First-principles data

Crystal, Symmetry, Method, Result
orthorhombic Ti4MgN5, Immm, r2SCAN, unit cell volume 190.4 Å³; number of atoms in the cell 20; volume per atom 9.520 Å³
monoclinic Nb13AgO33, C2, r2SCAN, unit-cell volume (Z = 2) 1325 Å³; volume per atom 14.10 Å³